First-principles data

Crystal, Symmetry, Theory, Debye temperature Θ_D from the average sound velocity [K]
HfPtGe, P63mc, PET-MAD-S 1.6 (machine-learned potential), 251.2
Li2MgCdBiSb, Pmm2, DFT (PBEsol), 233.6
TlNbO4, P2/c, HSE12s+SOC, 371.4
Ti5Te, Cmmm, r2SCAN meta-GGA, 357.5
Mg2HgSSe2, P3m1, N12, 214.9
ZrTiNb2N4, Pmm2, DFT (PBEsol), 716.2
NbPt, P4/mmm, DFT-LDA, 388.9
Be2HgZnSeTe3, Pmm2, r2SCAN meta-GGA, 242.8
Ca3SeC3, P-6m2, SG4, 401.9
K3ScH2F4, C2/m, PET-MAD-S 1.6 (machine-learned potential), 292.0
LaGeNO2, Imma, DFT (PBEsol), 525.9
Mg4La2PtAg, Amm2, HSE06 hybrid DFT, 241.9
YNiAuZn, R3m, HISS, 238.8
Co2Au10In3Sn, Cm, PET-OMat-S (machine-learned potential), 140.8
Nb2WZn, P4/mmm, DFT (PBEsol), 362.4
Y2Sn3Si2, C2/m, r2SCAN meta-GGA, 224.3